DFT results

MACE-MPA-0 (machine-learned potential) gives CdSr$_{2}$BaTe$_{4}$ in P2/m (remark: without LO-TO splitting) a top zone-centre optical mode of 140 1/cm. r2SCAN meta-GGA predicts that rhombohedral FeBiO$_{3}$ in R3c (-0.5% uniaxial deformation along [0001]) (remark: without LO-TO splitting) has a top zone-centre optical mode of 631 1/cm. Measurements on unstrained FeBiO3 (R3c) find a highest zone-centre phonon of 598.84 cm⁻¹ (E mode, highest Raman-active mode).